Computed values

Task: estimate the GFN1-xTB (tight binding) result for zinc-blende SiGe in F-43m.
Answer: volume of the conventional unit cell 185.1 Å³ and number of formula units Z 4

Task: estimate the MACE-MPA-0 (machine-learned potential) result for AsCu2 in Fm-3m, #225.
Answer: volume of the conventional unit cell 188.3 Å³, number of formula units Z 4 and volume per atom 15.69 Å³

Task: estimate the GGA-PBE result for GeO4Sn in Cmmm, #65.
Answer: cell volume 133.9 Å³ and number of formula units Z 2

Q: What does r²SCAN give for GeN2Si in Pmn21, #31?
A: The conventional cell volume is 108.5 Å³, the number of formula units Z is 2 and the volume per atom is 13.57 Å³.

Q: What does GFN1-xTB (tight binding) give for N6SnTi5 in C2/m, #12?
A: The unit-cell volume (Z = 2) is 215.1 Å³.

Q: What does r²SCAN give for Au2O5Pt2Zr in C2/m, #12?
A: The volume of the unit cell (Z = 4) is 578.0 Å³.

Q: What does BEEF-vdW give for antifluorite sodium telluride?
A: The conventional cell volume is 397.7 Å³ and the number of atoms in the cell is 12.

Q: What does r²SCAN give for LaYGe2 in Pmc21?
A: The unit cell volume is 199.8 Å³ and the number of formula units Z is 2.

Task: estimate the PET-OMat-S (machine-learned potential) result for B1 cadmium telluride.
Answer: unit cell volume (8 atoms) 230.9 Å³

Task: estimate the r²SCAN result for low-pressure magnesium boron nitride.
Answer: unit-cell volume (Z = 2) 173.2 Å³

Q: What does r²SCAN give for Ca4IrO6 in R-3c?
A: The unit cell volume (hexagonal axes, 66 atoms) is 838.9 Å³.

Task: estimate the r²SCAN result for YAuGa4 in Cmcm.
Answer: cell volume V 453.1 Å³ and number of formula units Z 4

Task: estimate the HSE result for Se4SnZn2 in I-4, #82.
Answer: cell volume (14 atoms) 363.7 Å³ and volume per atom 25.98 Å³

Q: What does GGA-PBE give for MoTaTi in Imma, #74?
A: The unit cell volume is 204.3 Å³, the number of atoms in the cell is 12 and the volume per atom is 17.03 Å³.

Task: estimate the r2SCANh result for In2TiO5 in Pnma.
Answer: unit cell volume 377.0 Å³ and number of formula units Z 4

Q: What does r²SCAN give for NbO16Zn15 in Cm, #8?
A: The cell volume is 787.8 Å³ and the number of atoms in the cell is 64.

Task: estimate the r²SCAN result for LaPd4Si2 in P42/mnm, #136.
Answer: conventional cell volume 238.3 Å³ and number of formula units Z 2

Task: estimate the r2SCAN+rVV10 result for AgBrCuI in P63mc, #186.
Answer: unit-cell volume 206.7 Å³ and number of formula units Z 2

Q: What does PET-OMAD-S (machine-learned potential) give for Rb3HCl2 in P-3m1?
A: The volume of the unit cell (Z = 1) is 193.9 Å³.

Task: estimate the GGA-PBE result for zinc-blende GaSb in F-43m.
Answer: cell volume V (Z = 4) 240.4 Å³ and volume per atom 30.05 Å³

Q: What does GGA-PBEsol give for Ag3In in P-3m1?
A: The unit cell volume is 72.74 Å³, the number of formula units Z is 1 and the volume per atom is 18.18 Å³.

Q: What does AM05 give for Ru2TaTi in P4/mmm, #123?
A: The volume of the unit cell (Z = 1) is 58.79 Å³.

Q: What does r²SCAN give for Cu4NiY5 in P4/mmm, #123?
A: The conventional cell volume (Z = 1) is 204.3 Å³.

Q: What does HSE give for InGa2 in C2/m?
A: The cell volume (6 atoms) is 127.3 Å³.